Simulation summary

Crystal	Symmetry	Method	Remark	Result
Ac2CaTe4	I-42d	r2SCAN+rVV10	-	volume of the unit cell 961.2 Å³; number of formula units Z 4; volume per atom 34.33 Å³
C4H9NSe3	P212121	HSE06+D3	-	volume of the conventional unit cell 925.1 Å³; number of atoms in the cell 68
ZrHfGe2O8	Cmm2	DFT-PBE	-	conventional cell volume 272.1 Å³; number of formula units Z 2; volume per atom 11.34 Å³
Pb2FeTaO6	P4/mmm	DFT-r2SCAN	not the ground state; doubtful	unit-cell volume (Z = 1) 128.5 Å³
ordered Cd0.8Zn0.2S	R3m	DFT-r2SCAN	-	unit-cell volume (hexagonal axes, 30 atoms) 724.5 Å³
NaZnP	P-6m2	DFT-r2SCAN	-	cell volume V (Z = 1) 61.95 Å³; volume per atom 20.65 Å³
ordered In0.5Ga0.5Al2NP2	Cm	DFT-PBEsol	-	cell volume V 417.9 Å³; number of atoms in the cell 24
C4S6	P21/c	DFT (LDA)	-	cell volume (20 atoms) 338.1 Å³
rock-salt barium monosulfide	Fm-3m	DFT-PBEsol	-	unit-cell volume 257.5 Å³; number of atoms in the cell 8; volume per atom 32.19 Å³
Pb3SnZn2Rh8Fe2	I4/mmm	DFT-PBEsol	-	unit cell volume (Z = 2) 488.3 Å³; volume per atom 15.26 Å³
ZrSc2CoO6	Ibca	r2SCAN+U	-	unit cell volume 956.0 Å³; number of formula units Z 8
Ga4InAlSe3S3	Cm	PET-OMat-S+D3(BJ) (machine-learned potential)	-	cell volume V 569.0 Å³; number of formula units Z 2